First-principles data

Cu2AlBS4 in Aem2 | r2SCAN | median optical excitation energy 6.051 eV | relative energy vs. I4̄ ordering 45.04 meV atom⁻¹
cubic CaTiO3 in Pm-3m | vdW-DF-cx | median optical excitation energy 5.585 eV